DFT results

TiMn2S6 in C2/m, No. 12; rev-vdW-DF2; shortest distance from Ti to its first shell of neighbours 2.410 Å; longest distance from Ti to its first shell of neighbours 2.410 Å